Li8HgAl2 (R-3m, #166) by r2SCAN -> cell volume V (hexagonal axes) 560.0 Å³, number of formula units Z 3
Zn5CdS2Se4 (P1, #1) by Stillinger-Weber (force field) -> cell volume V 271.6 Å³, number of formula units Z 1, volume per atom 22.63 Å³